1. HfVSi (P4/nmm, tetragonal): r²SCAN, harmonic top of the phonon spectrum by r2SCAN 396 cm⁻¹, lowest phonon among the waves that double the cell (negative if imaginary) by r2SCAN 79 cm⁻¹, ratio of the lowest phonon gap's upper edge to its lower (1 if there is no gap) by r2SCAN 1.07, harmonic heat capacity per volume at 298 K by r2SCAN 2.292 MJ/(m³·K)